DFT results

CoV in #221 by DFT-LDA → magnetic moment per atom 0.89 μB/atom
BaPbCdO2Br2 in #8 by GGA-PBEsol → lowest zone-center optical phonon frequency (negative if imaginary) 55.08 cm⁻¹
clinopyroxene CaMnSi2O6(010) surface, 2 O termination above Ca, from the bulk band edges by HSE → surface electron affinity 1.72 eV
rock-salt MgSe in Fm-3m by GW (G0W0@LDA) → calculated Eg 2.75 eV [experiment: MgSe (zincblende, F-43m): band gap = 4.0 eV]
Mg7SiN6 in #72 by r²SCAN → N a-axis RMS displacement at 298 K 0.067 angstrom, root mean square displacement (RMSD) of N along the crystallographic b axis at 298 K 0.071 angstrom, rms displacement of N along c at 298 K 0.081 angstrom
Sr8NiMn2N8 in #12 by r²SCAN → bulk-to-shear modulus ratio 1.88, vl 4.95 km s⁻¹, sound velocity vT (shear mode) 2.76 km s⁻¹, Debye sound velocity vD 3.08 km s⁻¹, T_Debye 345 K, theoretical minimum κL 0.83 W m-1 K-1
RhPt2B in #8 by r²SCAN → average volume of rhodium atoms by Bader partitioning 14.2 Å³, average volume of platinum atoms by Bader partitioning 16.2 Å³, average volume of boron atoms by Bader partitioning 5.6 Å³
a-ZnGaOx (Zn:Ga = 74:26) by r2SCAN+rVV10 (remark: a learned potential made the glass; this method failed its lab check; its conductivities tend to be low) → kAF (T = 600 K) 0.866 W m-1 K-1
Rb2HgMnCl6 in #225 by r2SCAN+U+rVV10 → magnetic moment per atom 0.00 μB/atom
full-Heusler Co2ZrGa in Fm-3m by r²SCAN → ωp 3.85 eV, root-mean-square Fermi velocity 5.67 ×10⁵ m/s, product of electrical resistivity ρ and carrier mean free path λ 19.1 ×10⁻¹⁶ Ω m²
Ga5AlP2Sb4 in C2 by r²SCAN → volume per atom 25.7 Å^3/atom
K3NaCu2H6 in #164 by r2SCAN shifted to the HSE06 gap → long-wavelength index of refraction 1.76, optical dielectric constant 3.08, n(589 nm) 1.84, optical anisotropy Δn in the long-wavelength limit 0.012, birefringence value (Δn) at λ = 589 nm 0.006, direct absorption edge (α = 1 μm⁻¹) 3.01 eV
Cs2Pd2NpS4 in #12 by r2SCAN+rVV10 → N(EF) with SOC 0.30 per eV per atom
LaCo2Sn2 in #12 by r²SCAN → partial DOS of La 5d states at EF per eV and La atom 0.54, partial DOS of La 4f states at EF per eV and La atom 0.085, partial DOS of Co 3d states at EF per eV and Co atom 0.60, partial DOS of Sn 5s states at EF per eV and Sn atom 0.028, partial DOS of Sn 5p states at EF per eV and Sn atom 0.25
Y2CoPdO6 in #14 by r2SCAN+U → calculated Eg 1.62 eV
Mg2MnTaO6 in #1, 600 K by r2SCAN+U → a-axis phonon thermal conductivity κph 3.8 W m-1 K-1, LTC along the b-axis 3.7 W m-1 K-1, c-axis lattice thermal conductivity 4.0 W m-1 K-1